DFT results

- Nb1 Ni1 Se1 Te1 [Pmna]: r2SCAN+rVV10 spectral reflectance R(λ) at 450 nm 40 %, spectral reflectance R(λ) at 550 nm 43 %, spectral reflectance R(λ) at 633 nm 41 %, spectral reflectance R(λ) at 650 nm 41 %
- P1 Pd4 [I4<sub>1</sub>/a]: r²SCAN spectral reflectance R(λ) at 450 nm 50 %, spectral reflectance R(λ) at 550 nm 52 %, spectral reflectance R(λ) at 633 nm 62 %, spectral reflectance R(λ) at 650 nm 62 %
- Ga1 Si2 Sr2 [C2/m]: r²SCAN spectral reflectance R(λ) at 450 nm 41 %, spectral reflectance R(λ) at 550 nm 40 %, spectral reflectance R(λ) at 633 nm 37 %, spectral reflectance R(λ) at 650 nm 36 %
- Ag2MgTeS4 [Imma]: r²SCAN spectral reflectance R(λ) at 450 nm 56 %, spectral reflectance R(λ) at 550 nm 50 %, spectral reflectance R(λ) at 633 nm 48 %, spectral reflectance R(λ) at 650 nm 49 %